Calculated properties

beta-silicon nitride, complex of a substitutional B impurity at the Si site and a substitutional Ge impurity at the Si site (B$_{Si}$–Ge$_{Si}$); HSE06 (remark: some electrons of B_Si–Ge_Si(-3) may be the host's own); magnetic moment (q = -3): 0 μB
C$_{20}$H$_{20}$F$_4$N$_8$O$_{10}$ [P$\bar{1}$, No. 2]; HSE06; calculated E$_g$ (direct): 4.30 eV; calculated E$_g$^SOC: 4.30 eV
Ba4 Hf1 O12 Ti3(110) [I4mm, No. 107], a half-occupied layer of O termination above Ba$_2$Ti$_2$O$_2$, from the bulk band edges; HSE06; VBM depth below vacuum: 6.68 eV
AgInZrS4 [Imma]; r2SCAN; average electron effective mass: 0.46 m_e
Ge1 La6 S3 Sb2 [C2/m, No. 12]; r2SCAN+rVV10; plasma frequency ω$_p$: 3.20 eV; Fermi-surface rms average of v$_F$: 5.66 ×10⁵ m/s; product of resistivity and mean free path: 28.2 ×10⁻¹⁶ Ω m²; plasma frequency along the direction where it is lowest: 3.13 eV; plasma frequency along the direction where it is highest: 3.29 eV; ρ$_{0λ}$ along the best axis: 27.3 ×10⁻¹⁶ Ω m²
C$_{10}$H$_{16}$ClN$_3$O$_3$ [P$\bar{1}$, No. 2]; HSE06; calculated E$_{gap}$: 2.61 eV
Cu2HgSiSe4 [I-42m]; HSE06 + spin-orbit coupling; intrinsic carrier concentration n$_i$ at T = 600 K: 2.9e+15 cm^-3; intrinsic carrier concentration n$_i$ at T = 900 K: 1.2e+17 cm^-3
MgRuRhSi [F-43m]; r2SCAN; absorptive part of the interband relative permittivity at 0.5 eV: 28; absorptive part of the interband relative permittivity at 0.75 eV: 12; absorptive part of the interband relative permittivity at 1 eV: 6.1; absorptive part of the interband relative permittivity at 1.25 eV: 5.0; absorptive part of the interband relative permittivity at 1.5 eV: 6.1; absorptive part of the interband relative permittivity at 2 eV: 12